Calculated properties

Compound, Space group, Method, Result
Tl2CdPbS4, I-42m, DFT (PBEsol), volume of the conventional unit cell (Z = 2) 400.2 Å³
tetragonal ordered PdCd0.5Zn0.5, P4/mmm, r2SCAN meta-GGA, unit-cell volume (4 atoms) 62.00 Å³; volume per atom 15.50 Å³
rhombohedral AlNaTe2, R3, r²SCAN+rVV10, "cell volume V (hexagonal axes, 36 atoms) 1350 Å³"
AlB7P8, Pmm2, GFN1-xTB (tight binding), unit cell volume (Z = 1) 268.5 Å³; volume per atom 16.78 Å³
cubic barium titanate, -, DFT (PBEsol), unit cell volume (Z = 1) 62.67 Å³; volume per atom 12.53 Å³
zinc-blende lithium fluoride, F-43m, r2SCAN meta-GGA, unit cell volume (Z = 4) 78.49 Å³
monoclinic Ac5O12Rh2, C2/m, r2SCAN meta-GGA, unit cell volume 631.6 Å³; number of atoms in the cell 38
monoclinic Pb5RaS6, C2/m, r²SCAN+rVV10, cell volume 667.2 Å³; number of formula units Z 2
In4ON3, P-43m, r²SCAN+rVV10, unit cell volume 126.7 Å³; number of atoms in the cell 8
cubic Rh2SnV, Fm-3m, r2SCAN meta-GGA, cell volume (Z = 4) 246.7 Å³
Cs3Na2SnAs3, P-62m, r²SCAN+rVV10, volume of the conventional unit cell (Z = 1) 329.2 Å³
tetragonal Al3MoRu4, P4/mmm, DFT (PBEsol), conventional cell volume (Z = 1) 108.1 Å³; volume per atom 13.51 Å³
tetragonal AlIn5P6, P-4m2, GFN1-xTB (tight binding), unit cell volume 307.1 Å³; number of atoms in the cell 12; volume per atom 25.59 Å³
rhombohedral Cl9Cs3Ho2, R-3c, r²SCAN+rVV10, "unit cell volume (hexagonal axes, 84 atoms) 2598 Å³"
SrSeO4, P21/c, HSE06 hybrid DFT, unit-cell volume (Z = 4) 355.0 Å³
trigonal Fe4Sb3Ti3, P3m1, r2SCAN meta-GGA, volume of the unit cell 160.1 Å³; number of atoms in the cell 10
BeMnF6, P21/c, r2SCAN meta-GGA, cell volume V (32 atoms) 399.0 Å³; volume per atom 12.47 Å³
tetragonal HfO6Sr2Ti, I4/m, SevenNet-l3i5 (machine-learned potential), unit cell volume 261.6 Å³; number of formula units Z 2
chalcopyrite As2BeGe, -, r2SCAN meta-GGA, cell volume V (16 atoms) 316.4 Å³
cubic Cu3HfS4, P-43m, HSE06 hybrid DFT, unit cell volume 180.0 Å³; number of formula units Z 1
trigonal CuMgO3Zn, P3m1, DFT (PBEsol), cell volume (6 atoms) 69.51 Å³; volume per atom 11.58 Å³
monoclinic BeIn2O6Si, C2, r2SCAN meta-GGA, unit cell volume (Z = 4) 434.0 Å³
monoclinic Hf3N5Ta2, C2/m, PET-MAD-S 1.6 (machine-learned potential), unit cell volume (20 atoms) 225.7 Å³
orthorhombic ordered Ga0.75Al0.25P0.25As0.75, Amm2, DFT (PBE), unit-cell volume (16 atoms) 367.2 Å³